compound	symmetry	functional	energy above hull [meV/atom]	cohesive energy [eV/atom]	states at Fermi level [per eV per atom]	unenhanced Sommerfeld coefficient [mJ/(mol K²)]	density [g/cm³]
Ca2PdZn3Ge4	P-4m2	DFT (r2SCAN)	55	3.26	0.34	8.1	5.89